DFT results

At the HSE06 + spin-orbit coupling level, hole carriers in rock salt AgF shows a Seebeck coefficient S at T = 900 K and doping concentration 1e+18 cm⁻³ of 845 μV K⁻¹, a Seebeck coefficient S at T = 900 K and doping concentration 1e+19 cm⁻³ of 722 μV K⁻¹, a Seebeck coefficient S at T = 900 K and doping concentration 1e+20 cm⁻³ of 524 μV K⁻¹ and a Seebeck coefficient S at T = 900 K and doping concentration 1e+21 cm⁻³ of 326 μV K⁻¹.

According to r2SCAN+rVV10 with HSE06 band edges, a substitutional N impurity at the Te site (NTe) in ordered Mg₀.₂₅Cd₀.₂₅Zn₀.₅Te (I-42m) (optimal growth conditions for forming the defect) has a defect formation energy ΔH_D,q (q = 0, E_F = E_V) of 2.93 eV and a defect formation energy ΔH_D,q (q = -1, E_F = E_V) of 3.00 eV.

According to r2SCAN+rVV10, InSiTe (R-3m) has an upper limit of the phonon spectrum of 420 cm-1, a ⟨ω_ph⟩ of 173 cm-1, a Debye temperature from the mean phonon frequency of 331 K, a maximum phonon gap width Δω_max of 37 cm-1, a ZPE of 32.1 meV/atom and a constant-volume specific heat capacity at 298 K of 0.256 J g⁻¹ K⁻¹.

At the r2SCAN level, SrLa₂HfO₆ (R3) shows an average QTAIM atomic volume of Sr of 16.5 Å³, an average QTAIM atomic volume of La of 19.7 Å³, an average QTAIM atomic volume of Hf of 10.3 Å³ and an average QTAIM atomic volume of O of 15.5 Å³.

According to DD-RSH-CAM, Zn₃Se₂O (Cmc2₁) has a calculated band-gap energy of 2.63 eV.

At the HSE06 level, Cs2Co2PtSe4 (Fmmm) shows a calculated band-gap energy of 1.80 eV.

According to HSE06, ZnBiAsSe (R3m) (same cell size and shape as ZnInAsSe) has a lowest Γ-point phonon frequency excluding acoustic modes (imaginary reported as negative) of 30.20 cm-1.

At the r2SCAN+rVV10 level, Si₁₃Se₆₈S₁₉ glass (remark: a learned potential made the glass) shows a density (d) of 3.468 g/cm3, a Young modulus of 11.231 GPa, an average coordination number of 2.267, an average bond distance of 2.277 Å and a ΔE_f of -0.132 eV atom⁻¹.

According to r2SCAN, Sr2MgPt2In3 (Cm) has a per-atom electron population of the occupied Pt(5d) states of 9.3, a barycentre of the filled part of the Pt 5d band referenced to the Fermi energy of -3.19 eV, a per-atom electron population of the occupied In(5s) states of 1.4, a barycentre of the filled part of the In 5s band referenced to the Fermi energy of -5.57 eV, a per-atom electron population of the occupied In(5p) states of 2.5 and a barycentre of the filled part of the In 5p band referenced to the Fermi energy of -2.52 eV.

At the r2SCAN + spin-orbit coupling level, Ga7Te10 (R32) (remark: The undoped crystal's own electrons and holes change the coefficient by 10 μV/K or more up to 10¹⁹ per cm³ at 900 K, and the second set's often at heavier doping and lower temperature too. Those values hang on the gap, and on giving electrons and holes the same relaxation time. r2SCAN usually makes a gap too narrow. In the DFT code and without spin-orbit coupling, HSE06 gives these bands a gap of 1.58 eV) shows an undoped Seebeck coefficient at 600 K in the density-of-states scattering model of -125 μV K⁻¹ and an undoped Seebeck coefficient at 900 K in the density-of-states scattering model of -96 μV K⁻¹.

According to HSE06 + spin-orbit coupling, conduction electrons in Al₂SiO (I-42d) has a Seebeck coefficient S at T = 600 K and doping concentration 1e+18 cm⁻³ of 20 μV K⁻¹, a Seebeck coefficient S at T = 600 K and doping concentration 1e+19 cm⁻³ of 15 μV K⁻¹ and a Seebeck coefficient S at T = 600 K and doping concentration 1e+20 cm⁻³ of -39 μV K⁻¹.

At the r2SCAN level, the (001) surface of TaVW (Imma) (ending in Ta over 2 W and, on the other side, ending in 2 V over Ta) shows an average surface formation energy of 3.32 J m⁻² and an average of the principal surface stresses (mean of both faces, tension positive) of 3.5 N/m.

At the r2SCAN level, Sc₄MgIr₃ (R-3m) shows a V/N of 17.4 Å³ per atom.

At the r2SCAN level, La₂AuZnSi₂ (P-6m2) shows a N(E_F) including spin-orbit coupling of 0.78 per eV per atom.

According to r2SCAN+rVV10, cubic InAs(111)A on hexagonal MoSe₂(0001) has a separation work of 0.353 J m⁻², a smallest cross-interface atomic separation of 3.32 Å and an interface dipole of -0.0824 eV.

At the r2SCAN level, CaNi₄Si₆ (I-42m) shows an average QTAIM charge of Ca of 1.33 e, an average QTAIM charge of Ni of -0.62 e and an average QTAIM charge of Si of 0.19 e.

At the r2SCAN with HSE06 band edges level, a substitutional O impurity at the F site (OF) in Na₅Hf₂F₁₃ (C2/m) (Wyckoff position 2d (0, 0.5, 0.5)) shows a (+/0) defect level above the top of the valence band of 1.81 eV, a (+/0) defect level below the bottom of the conduction band of 7.21 eV, a (0/−) defect level above the top of the valence band of 3.85 eV and a (0/−) defect level below the bottom of the conduction band of 5.17 eV.

According to SevenNet-0+D3(BJ) (machine-learned potential), Th₃S₃H₃IBr₂ (Cm) (remark: doubtful: it relaxed to a cell whose proportions differ from the given one's by over 8%) has a ΔH_f of -1.63 eV atom⁻¹.

According to r2SCAN, Mg₄Zn₂In (R-3m) has a V/N of 20.7 Å³ per atom.

At the r2SCAN+U level, Sr₃TiV₂O₉ (C2) shows an effective mass of electrons of 1.00 m₀.

According to r2SCAN+U, BaFeTeO₆ (P312) (remark: Force constants that were fitted to randomly displaced supercells do give a clearly imaginary mode, which these waves may have missed) has a vibrational Helmholtz free energy at 50 K of 66 meV/atom, a vibrational Helmholtz free energy at 100 K of 64 meV/atom, a vibrational Helmholtz free energy at 200 K of 53 meV/atom, a vibrational Helmholtz free energy at 298 K of 36 meV/atom, a vibrational Helmholtz free energy at 600 K of -55 meV/atom and a vibrational Helmholtz free energy at 1000 K of -230 meV/atom.

At the r2SCAN and HSE06 level, K₂Cu(CO₃)₂ (Fdd2) shows a maximum thickness-shear electromechanical coupling coefficient k² of 4.1 %, a max. e31,f (clamped film) of 0.51 C/m² and a (e_31,f²/ε)_max of 5.4 GPa.

At the r2SCAN level, Gd₂H₄S (R-3m) shows a net magnetic moment μ of 0.00 μ_B/atom.

At the r2SCAN level, LaSc₂P₃ (P-3m1) shows an electric field gradient (EFG) V_zz at lanthanum nuclei of -1.86 ×10²¹ V/m², an electric field gradient asymmetry η at the lanthanum nucleus of 0.00, a La quadrupolar coupling magnitude of 9.25 MHz, a highest zero-field quadrupole resonance frequency of the La nuclei of 1.98 MHz, an electric field gradient (EFG) V_zz at scandium nuclei of 0.12 ×10²¹ V/m² and an electric field gradient asymmetry η at the scandium nucleus of 0.00.

At the r2SCAN level, NiCuZn₄ (C2/m) shows a per-atom electron population of the occupied Ni(3d) states of 9.1, a barycentre of the filled part of the Ni 3d band referenced to the Fermi energy of -1.74 eV, a per-atom electron population of the occupied Cu(3d) states of 9.8, a barycentre of the filled part of the Cu 3d band referenced to the Fermi energy of -3.50 eV, a per-atom electron population of the occupied Zn(3d) states of 10 and a barycentre of the filled part of the Zn 3d band referenced to the Fermi energy of -7.79 eV.

According to PET-OMat-S (machine-learned potential), ScHfAl (P4/nmm) has a lowest Γ-point phonon frequency excluding acoustic modes (imaginary reported as negative) of 70.63 cm-1.

At the HSE06 level, CsRbK₂V₂O₇ (C2/m) shows a calculated band-gap energy of 5.07 eV.

According to DD-RSH-CAM, Si vacancy in Ca3SiO (Imma) (remark: further charges may be stable) has a (2+/+) defect level above the top of the valence band of 0.49 eV, a (2+/+) defect level below the bottom of the conduction band of 0.01 eV, a (+/0) defect level above the top of the valence band of 0.50 eV and a (+/0) defect level below the bottom of the conduction band of 0.00 eV.

At the r2SCAN level, Ca₅Au₂Tl₄ (Pbam) shows a theoretical density of 7.97 g/cm3, an energy relative to competing phases of 7 meV/atom, a cohesive energy of 2.93 eV atom⁻¹ and an electronic density of states at the Fermi level N(E_F) of 0.53 per eV per atom.

According to HSE06, ordered Cd₀.₂₅Hg₀.₅Mg₀.₂₅Te (I-4) has an a-axis lattice constant of 6.533 Å, a cell parameter along the c axis of 13.10 Å, a theoretical density of 6.229 g/cm3 and an avg. NN distance r_NN of 2.816 Å.

According to r2SCAN, Hf₂RhAl₃ (P6₃/mmc) has a size of the spin moment per hafnium atom with spin-orbit interaction included of 0.31 μB and a net μ_spin (SOC) of 1.18 μB per formula unit.

At the HSE06 level, Ga₄B₂As₃Sb₃ (P3m1) (+1% equibiaxial strain in (0001)) shows a V/N of 23.0 Å³ per atom.